1. MgAl2Te4 (I-4): DFT (r2SCAN) bulk modulus B 30 GPa